hexagonal Ca-Pd-Sn compound CaPd2Sn (P6_3/mmc); r2SCAN; cell volume (Z = 2): 166.3 Å³; volume per atom: 20.78 Å³
NaYF4 (R-3m); PET-MAD-S 1.6 (machine-learned potential); cell volume (hexagonal axes, 18 atoms): 248.5 Å³
monoclinic Sb2Sc2SeS3Te2 (Cm); HSE06+D3(BJ); cell volume: 495.3 Å³; number of atoms in the cell: 20; volume per atom: 24.77 Å³
Cs3RbSe6 (Cm); PBE; cell volume (20 atoms): 785.9 Å³
rhombohedral Ba3YbInS6 (barium ytterbium indium sulfide) (R-3c); r2SCAN+rVV10; cell volume (hexagonal axes): 1732 Å³; number of atoms in the cell: 66
tetragonal RbAgBr3 (rubidium silver bromide) (I4/mmm); r2SCAN+rVV10; cell volume: 609.0 Å³; number of atoms in the cell: 20; volume per atom: 30.45 Å³
P2O5 (C2/c); r2SCAN; cell volume: 264.3 Å³; number of atoms in the cell: 28
cubic Cd4Te3Se (P-43m); r2SCAN; cell volume: 268.7 Å³; number of formula units Z: 1
monoclinic Pd-Cd compound Pd5Cd (C2/m); SevenNet-0 (machine-learned potential); cell volume: 193.8 Å³; number of formula units Z: 2
Na5H7S4O18 (P-1); r2SCAN; cell volume (34 atoms): 367.9 Å³
monoclinic NaC7 (sodium carbide) (P2/m); r2SCAN+rVV10; cell volume (Z = 2): 167.8 Å³
MoWO5 (I4mm); MACE-MPA-0 (machine-learned potential); cell volume (14 atoms): 263.9 Å³
tetragonal YZrN2 (yttrium zirconium nitride) (P4/mmm); r2SCAN; cell volume (4 atoms): 52.78 Å³; volume per atom: 13.20 Å³
cubic Sr2ZnWS6 (strontium zinc tungsten sulfide) (Fm-3m); PET-OMat-S (machine-learned potential); cell volume (40 atoms): 898.0 Å³; volume per atom: 22.45 Å³
rhombohedral AgAu3O2 (silver gold oxide) (R-3m); revPBE; cell volume (hexagonal axes, 18 atoms): 339.1 Å³; volume per atom: 18.84 Å³
cubic GeSb4S8 (F-43m); r2SCAN; cell volume (52 atoms): 1381 Å³
SrSnO3 (Imma); PBE; cell volume: 274.7 Å³; number of formula units Z: 4
orthorhombic LaAgOS (Cmme); PBEsol; cell volume (16 atoms): 302.6 Å³; volume per atom: 18.91 Å³
hexagonal Sr-Pt-Au compound SrPt2Au3 (P6/mmm); r2SCAN+SOC; cell volume: 120.7 Å³; number of formula units Z: 1
CsGdZnTe3 (Cmcm); r2SCANh; cell volume: 898.1 Å³; number of formula units Z: 4
monoclinic KLi2Tl3I6 (potassium lithium thallium iodide) (C2/m); r2SCAN+rVV10; cell volume (Z = 2): 884.4 Å³; volume per atom: 36.85 Å³
tetragonal Pb4CdS3Se2 (I4/mmm); PBEsol; cell volume (Z = 2): 517.8 Å³; volume per atom: 25.89 Å³
hexagonal CaRhP (calcium rhodium phosphide) (P-6m2); WC; cell volume (3 atoms): 57.43 Å³; volume per atom: 19.14 Å³
tetragonal Cs2Cl3 (cesium chloride) (P4_2/mnm); r2SCAN+rVV10; cell volume: 395.6 Å³; number of atoms in the cell: 10; volume per atom: 39.56 Å³
monoclinic Hf2TiO6 (hafnium titanium oxide) (P2_1/c); r2SCAN; cell volume (Z = 4): 399.6 Å³; volume per atom: 11.10 Å³
monoclinic Y2Zr2O7 (yttrium zirconium oxide) (C2/m); MACE-MPA-0 (machine-learned potential); cell volume (22 atoms): 372.7 Å³
trigonal Rb2HfF6 (rubidium hafnium fluoride) (P-3m1); PBE; cell volume (9 atoms): 165.4 Å³
rhombohedral YInSe2 (yttrium indium selenide) (R3m); PET-OMat-S (machine-learned potential); cell volume (hexagonal axes, Z = 3): 349.1 Å³
BiRhSe (P213); r2SCAN+rVV10; cell volume (Z = 4): 251.5 Å³
RhPtBi2 (Pm); r2SCAN; cell volume: 84.48 Å³; number of atoms in the cell: 4; volume per atom: 21.12 Å³
NaGaSi2O6 (C2/c); HSE06; cell volume (Z = 4): 421.2 Å³
orthorhombic Ba-Sr-Ni-Pb compound BaSrNi2Pb6 (Amm2); r2SCAN; cell volume (20 atoms): 554.5 Å³